First-principles data

crystal	space group	method	remark	result
Ge3Te2Se	P3m1, trigonal	r2SCAN+D4	-	D_calc 5.79 g/cm3
AlTi2B	P6_3/mmc, hexagonal	MACE-MPA-0 (machine-learned potential)	without LO-TO splitting	highest optical phonon frequency at Γ 470 1/cm